r²SCAN+rVV10 gives HgCd2Te3 (space group Cmc21, #36) a 5d-projected electron count per Hg site in the occupied bands of 10, a band center ε_5d − E_VBM of occupied Hg states of -6.76 eV, a 4d-projected electron count per Cd site in the occupied bands of 10, a band center ε_4d − E_VBM of occupied Cd states of -8.47 eV, a 5s-projected electron count per Te site in the occupied bands of 1.9 and a band center ε_5s − E_VBM of occupied Te states of -11.02 eV. r²SCAN+rVV10 predicts that La4BiSbTe2 (space group P2/m, #10) has a 5d-projected electron count per La site in the occupied bands of 2.1, a 4f-projected electron count per La site in the occupied bands of 0.2, an occupied La 4f band center relative to the Fermi level of -1.96 eV, a 6s-projected electron count per Bi site in the occupied bands of 1.5, an occupied Bi 6s band center relative to the Fermi level of -10.89 eV and a 6p-projected electron count per Bi site in the occupied bands of 3.7. r²SCAN+U gives TlSrUBr6 (space group P-31c, #163) a 4p-projected electron count per Br site in the occupied bands of 5.5 and a band center ε_4p − E_VBM of occupied Br states of -3.28 eV. DFT-r2SCAN predicts that Ti5O (space group C2/c, #15) has a 3d-projected electron count per Ti site in the occupied bands of 2.9, an occupied Ti 3d band center relative to the Fermi level of -1.37 eV, a 2p-projected electron count per O site in the occupied bands of 4.9 and an occupied O 2p band center relative to the Fermi level of -7.58 eV. r²SCAN+U gives NiFeTa4O12 (space group Cmmm, #65) a 3d-projected electron count per Ni site in the occupied bands of 8.2, a band center ε_3d − E_VBM of occupied Ni states of -3.81 eV, a 3d-projected electron count per Fe site in the occupied bands of 6.1, a band center ε_3d − E_VBM of occupied Fe states of -3.31 eV, a 5d-projected electron count per Ta site in the occupied bands of 2.3 and a band center ε_5d − E_VBM of occupied Ta states of -5.44 eV. DFT-r2SCAN gives Th2Co7 (space group R-3m) a 6d-projected electron count per Th site in the occupied bands of 3.2, an occupied Th 6d band center relative to the Fermi level of -2.96 eV, a 5f-projected electron count per Th site in the occupied bands of 0.7, an occupied Th 5f band center relative to the Fermi level of -1.82 eV, a 3d-projected electron count per Co site in the occupied bands of 7.8 and an occupied Co 3d band center relative to the Fermi level of -2.43 eV. DFT-r2SCAN gives LiYbGaF6 (space group P-31c, #163) a 5d-projected electron count per Yb site in the occupied bands of 0.6, an occupied Yb 5d band center relative to the Fermi level of -9.10 eV, a 4f-projected electron count per Yb site in the occupied bands of 13.9, an occupied Yb 4f band center relative to the Fermi level of -0.05 eV, a 4s-projected electron count per Ga site in the occupied bands of 0.4 and an occupied Ga 4s band center relative to the Fermi level of -11.97 eV. DFT-r2SCAN gives Na4ScU3N8 (space group R-3m) a 3d-projected electron count per Sc site in the occupied bands of 1.3, a band center ε_3d − E_VBM of occupied Sc states of -2.93 eV, a 6d-projected electron count per U site in the occupied bands of 1.9, a band center ε_6d − E_VBM of occupied U states of -3.80 eV, a 5f-projected electron count per U site in the occupied bands of 2.6 and a band center ε_5f − E_VBM of occupied U states of -2.25 eV. r²SCAN+rVV10 predicts that C16H16N2O2S (space group P-1) has a 2p-projected electron count per C site in the occupied bands of 2.7, a band center ε_2p − E_VBM of occupied C states of -5.12 eV, a 1s-projected electron count per H site in the occupied bands of 0.7, a band center ε_1s − E_VBM of occupied H states of -5.91 eV, a 2p-projected electron count per O site in the occupied bands of 4.4 and a band center ε_2p − E_VBM of occupied O states of -4.29 eV. DFT-r2SCAN gives Hf4Fe7Ge6 (space group Im-3m, #229) a 5d-projected electron count per Hf site in the occupied bands of 3.2, an occupied Hf 5d band center relative to the Fermi level of -2.64 eV, a 3d-projected electron count per Fe site in the occupied bands of 6.8, an occupied Fe 3d band center relative to the Fermi level of -2.13 eV, a 4s-projected electron count per Ge site in the occupied bands of 1.4 and an occupied Ge 4s band center relative to the Fermi level of -9.33 eV. DFT-r2SCAN predicts that SrPtZnGa (space group R3m, #160) has a 5d-projected electron count per Pt site in the occupied bands of 9.2, an occupied Pt 5d band center relative to the Fermi level of -3.53 eV, a 3d-projected electron count per Zn site in the occupied bands of 10, an occupied Zn 3d band center relative to the Fermi level of -7.57 eV, a 4s-projected electron count per Ga site in the occupied bands of 1.4 and an occupied Ga 4s band center relative to the Fermi level of -6.91 eV. r²SCAN+U predicts that Li2V2(PO4)3 (space group P21/c, #14) has a 3d-projected electron count per V site in the occupied bands of 3.0, a band center ε_3d − E_VBM of occupied V states of -3.34 eV, a 3p-projected electron count per P site in the occupied bands of 1.0, a band center ε_3p − E_VBM of occupied P states of -6.75 eV, a 2p-projected electron count per O site in the occupied bands of 5.0 and a band center ε_2p − E_VBM of occupied O states of -4.51 eV. DFT-r2SCAN gives ordered Mg2.5Zn0.5Al (space group Cmcm, #63) a 3d-projected electron count per Zn site in the occupied bands of 10, an occupied Zn 3d band center relative to the Fermi level of -7.94 eV, a 3p-projected electron count per Al site in the occupied bands of 3.2 and an occupied Al 3p band center relative to the Fermi level of -3.20 eV. r²SCAN+rVV10 gives InGeTe3 (space group P21/m) a 5s-projected electron count per In site in the occupied bands of 1.2, an occupied In 5s band center relative to the Fermi level of -5.91 eV, a 5p-projected electron count per In site in the occupied bands of 1.7, a 4s-projected electron count per Ge site in the occupied bands of 1.7, an occupied Ge 4s band center relative to the Fermi level of -7.83 eV and a 4p-projected electron count per Ge site in the occupied bands of 2.3. r²SCAN+rVV10 gives C16H32CoN2O16P4 (space group P-1, #2) a 2p-projected electron count per N site in the occupied bands of 3.9, a band center ε_2p − E_VBM of occupied N states of -8.75 eV, a 1s-projected electron count per H site in the occupied bands of 0.5, a band center ε_1s − E_VBM of occupied H states of -6.81 eV, a 3d-projected electron count per Co site in the occupied bands of 7.2 and a band center ε_3d − E_VBM of occupied Co states of -1.80 eV. r²SCAN+rVV10 predicts that Tl2PbS2 (space group P-3m1, #164) has a 3p-projected electron count per S site in the occupied bands of 4.6 and an occupied S 3p band center relative to the Fermi level of -3.06 eV.